Simulation summary

Cs3AcSb2O6 (P-3m1) | r2SCAN+rVV10 | dNN(Sb–O) 1.94 Å | dNN(Ac–O) 2.49 Å | dNN(Cs–O) 3.19 Å
BaBiO2Cl (Cmcm) | DFT-r2SCAN | elastic constant C44 19.3 GPa | elastic constant C55 17.0 GPa | elastic constant C66 12.6 GPa
BaFeRhP2 (I-4m2), -0.5% uniaxial strain along [001] | DFT-r2SCAN | a 3.879 Å | c-axis lattice parameter 12.53 Å | volumetric mass density 6.309 g/cm³ | mean NN distance 2.488 Å | minimum distance from Ba to its nearest neighbors 3.369 Å | distance from Ba to its farthest first-shell neighbor 4.308 Å
Rb3AcU2O9 (P-3m1) | DFT-r2SCAN | E_hull 23 meV atom⁻¹ | cohesion energy 5.87 eV atom⁻¹ | volumetric mass density 6.94 g/cm³ | energy of formation including the spin-orbit interaction -3.084 eV atom⁻¹
double perovskite Sr2CrSbO6 (C2/m), (11-2) surface | r2SCAN+U | surface energy 1.34 J/m²
Cu4Al2InBS8 (C2) | DFT-r2SCAN | hole eff. mass (directional harmonic avg.) 0.936 m0
Ca3In2P4 (C2/c) | DFT-r2SCAN | electron occupation of the 5s subshell per indium atom 1.0 | In 5s-band center vs. VBM (occupied states) -6.71 eV | electron occupation of the 5p subshell per indium atom 1.9 | electron occupation of the 3p subshell per phosphorus atom 4.4 | P 3p-band center vs. VBM (occupied states) -2.11 eV
Pm-3m LaSn3(110) on P4132 Ta3Al2C(110) | r2SCAN+rVV10 | work of interfacial separation 2.49 J/m² | shortest distance across the interface 2.66 Å | work function difference (LaSn3 minus Ta3Al2C) 0.10 eV